First-principles data

We ran r2SCAN+rVV10 with HSE06 band edges on MoTe2 on MoSSe (remark: this method failed a lab check: barrier for holes) and found that its hole barrier from the lower sheet into the upper is -0.506 eV.
We ran r2SCAN+rVV10, averaged at 300 K on Hg6CdAs4Br6 (Pa-3, no. 205) and found that its mean hole mass is 2.46 mₑ.
When Pr2SnS5 (Pbam) is calculated with r2SCAN, the elastic constant (C44) is 56.6 GPa, the elastic constant (C55) is 49.8 GPa and the elastic constant (C66) is 18.7 GPa.
When Fm-3m Cu(111) on top of P6_3/mmc InGaO3(0001) is calculated with r2SCAN+rVV10 (remark: this method failed a lab check: work of separation), the work of separation is 1.11 J/m².
We ran r2SCAN + SOC on free holes in CaTe2 (I4/mcm, no. 140) (remark: The undoped crystal's own electrons and holes change the coefficient by 10 μV/K or more up to 10¹⁸ per cm³ at 300 K, up to 10¹⁹ at 600 K and up to 10²⁰ at 900 K, and the second set's often at heavier doping and lower temperature too. Those values, of which some even have their sign reversed, hang on the gap, and on giving electrons and holes the same relaxation time. r2SCAN usually makes a gap too narrow. HSE06 gives these bands a gap of 0.58 eV) and found that its Seebeck coefficient at 300 K (doping 1e+18 per cm³) is 360 μV/K, its Seebeck coefficient at 300 K (doping 1e+19 per cm³) is 192 μV/K and its Seebeck coefficient at 300 K (doping 1e+20 per cm³) is 59 μV/K.
When Na2NpI6 (R-3) is calculated with r2SCAN+rVV10, the mean Bader charge (Na) is 0.86 e, the mean Bader charge (Np) is 1.91 e and the mean Bader charge (I) is -0.61 e.
When Ru4Cu (Immm, no. 71) ((001) biaxial strain, ε_∥ = +2.4%, ε_⊥ = 0) is calculated with r2SCAN, the mean distance to the nearest neighbour is 2.611 Å, the shortest distance from Ru to its first shell of neighbours is 2.579 Å and the longest distance from Ru to its first shell of neighbours is 2.770 Å.
When NaGaH4 (Cmcm, no. 63) is calculated with HSE06+BSE, the binding energy of the lowest direct exciton is 1.113 eV, the energy of the lowest bright exciton is 5.020 eV and the refractive index at 589 nm with excitons is 1.943.